Simulation summary

Hg6S3SeTe2 (space group C2/m, monoclinic), lattice fixed to that of Pb6S3SeTe2 by PBEsol => mean nearest-neighbour distance 2.695 Å, Hg-site bond length averaged over the 6 nearest neighbours 3.042 Å
W2RhAl (space group I4/mmm, tetragonal), lattice fixed to that of W2RhCo by PBEsol => mean nearest-neighbour distance 2.676 Å, Al-site bond length averaged over the 12 nearest neighbours 2.681 Å
Pd3IrGe4 (space group C2/m, monoclinic), lattice fixed to that of Co3IrGe4 by r2SCAN => mean nearest-neighbour distance 2.410 Å, mean distance between the Pd site and its first-shell neighbors 2.592 Å
CrRh (space group P4/mmm, tetragonal), (110)-oriented surface, 11.1 Å thick layer by r2SCAN => mean nearest-neighbour distance 2.608 Å, vertical distance between the film's topmost and bottommost nuclei 10.29 Å, separation of the closest pair of atoms 2.605 Å
Co2MnNiB2 (space group Fmm2, orthorhombic), sheared by +1.5% between the [001] and [100] axes by r2SCAN => mean nearest-neighbour distance 2.129 Å, shortest Ni–neighbor distance in the first coordination shell 2.152 Å, maximum distance from Ni to its first-shell neighbors 2.722 Å
Sr2MgHg3 (space group Cm), on the lattice of Sr2MgIn3 by r2SCAN => mean nearest-neighbour distance 3.088 Å, Hg-site bond length averaged over the 10 nearest neighbours 3.386 Å
Rb2ReCl6 (space group Fm-3m, cubic), (111)-oriented surface, 17.2 Å thick layer by HSE06 (remark: not the ground state) => mean nearest-neighbour distance 2.623 Å, vertical distance between the film's topmost and bottommost nuclei 14.49 Å, separation of the closest pair of atoms 2.353 Å
AuAgSb (space group F-43m, cubic), (110)-oriented surface, 18.2 Å thick layer by r2SCAN => mean nearest-neighbour distance 2.749 Å, vertical distance between the film's topmost and bottommost nuclei 16.77 Å, separation of the closest pair of atoms 2.669 Å
YHf2Al4 (space group I4/mmm, tetragonal), +1.6% equibiaxial strain in (001), other strain components zero by r2SCAN => mean nearest-neighbour distance 2.832 Å, shortest Y–neighbor distance in the first coordination shell 3.078 Å, maximum distance from Y to its first-shell neighbors 3.078 Å